First-principles data

With DFT-r2SCAN, we obtain for Cd1 Eu1 Pd1 in Pnma, orthorhombic an unscreened Drude plasma frequency ħω_p of 3.61 eV, a minimum Drude plasma frequency over polarization directions of 3.28 eV, a lowest-energy plasmon of 11.19 eV, a plasmonic FOM (−Re ε/Im ε) at 633 nm of 0.37, a solar absorptance of an opaque sample of 39 % and a T_vis of a 10 nm film of 33 %. With r2SCAN with HSE06 band edges, we obtain for vanadium at the Ga position in Ag2 Ga2 S3 Se1 in C2, monoclinic (growth conditions most conducive to defect formation) a defect formation energy ΔHD,q (q = +2, EF = EV) of -0.10 eV, a defect formation energy ΔHD,q (q = +1, EF = EV) of -0.06 eV, a defect formation energy ΔHD,q (q = 0, EF = EV) of 0.62 eV and a defect formation energy ΔHD,q (q = -1, EF = EV) of 2.82 eV. Calculations on Al1 Au4 P10 in R3m, rhombohedral with DFT-r2SCAN yield a K0 of 93 GPa. With DFT-r2SCAN, we obtain for Cu3 O4 Sr1 in Cmmm, orthorhombic a K0 of 98 GPa.